Computed values

Q: What does r2SCAN meta-GGA give for the cubic GaMo₄Se₄Te₄ (111) surface (F4̄3m) (Mo-terminated, with 3 Se beneath)?
A: The work function is 3.69 eV.

Q: What does r2SCAN meta-GGA give for the tetragonal AgHf (101) surface (P4/nmm) (terminated by a half layer of Hf, with Ag beneath)?
A: The work function is 3.64 eV.